{"compound": "amorphous C at 2.484 g/cm³", "method": "r2SCAN+rVV10", "remark": "a learned potential made the glass; this method failed its lab check; its conductivities tend to be low", "Allen-Feldman thermal conductivity (600 K) [W/(m K)]": 3.15}
{"compound": "AgCl(100)/cubic LaAlO3(100) interface", "method": "r2SCAN+rVV10 with HSE06 band edges", "valence offset (film less substrate) [eV]": 1.11, "conduction offset (film less substrate) [eV]": -1.40}
{"compound": "BaCaMn2O5", "space_group": "P4/mmm", "method": "r²SCAN", "remark": "not the ground state", "net magnetic moment [μB/atom]": 0.89}
{"compound": "Hf3Pt2AuZn3", "space_group": "No. 189", "method": "r²SCAN", "mean interband ε2 from 800 to 2500 nm": 28}
{"compound": "Ba3LaY2Te6", "space_group": "C2/m", "method": "r2SCAN+rVV10", "computed band gap [eV]": 0.00}
{"compound": "MgFeRhO4", "space_group": "No. 91", "system": "temp. 600 K", "method": "r2SCAN+U", "frequency below which heat is carried in 100 nm grains (50%) [cm-1]": 97, "frequency below which heat is carried in 100 nm grains (90%) [cm-1]": 202}
{"compound": "YScSb2", "space_group": "P4/mmm", "method": "r2SCAN+rVV10", "unscreened plasma energy of free electrons [eV]": 2.30, "least unscreened plasma energy over polarisations [eV]": 2.24, "lowest plasmon [eV]": 15.24, "sunlight absorbed by an opaque piece [%]": 57, "daylight through a 10 nm film [%]": 31, "width of hyperbolic range [eV]": 0.00}
{"compound": "RuSbS", "space_group": "P21/c", "system": "holes", "method": "r2SCAN + SOC", "remark": "The undoped crystal's own electrons and holes change the coefficient by 10 μV/K or more up to 10¹⁹ per cm³ at 900 K, and the second set's often at heavier doping and lower temperature too. Those values hang on the gap, and on giving electrons and holes the same relaxation time. r2SCAN usually makes a gap too narrow. HSE06 gives these bands a gap of 1.49 eV", "highest power factor over relaxation time (300 K) [×10¹⁰ W/(m K² s)]": 29, "highest power factor over relaxation time (600 K) [×10¹⁰ W/(m K² s)]": 49, "highest power factor over relaxation time (900 K) [×10¹⁰ W/(m K² s)]": 55}